Q: What does r2SCAN meta-GGA give for W₅₂B₄₀Hf₈ glass (remark: a learned potential made the glass; not converged)?
A: The absolute Seebeck coefficient at room temperature is -4.3 μV/K.